DFT results

Q: What does DFT (r2SCAN) give for CaZn13 (Fm-3c)?
A: The V/N is 15.5 Å3/atom.

Task: estimate the r2SCAN+rVV10 result for C8H7N3OS (P21/c, monoclinic).
Answer: V/N 9.9 Å3/atom

Q: What does r2SCAN+SOC give for GaCdF6 (R-3, rhombohedral)?
A: The V/N is 13.1 Å3/atom.

Q: What does DFT (r2SCAN) give for MoW2Nb (F-43m, cubic)?
A: The V/N is 16.2 Å3/atom.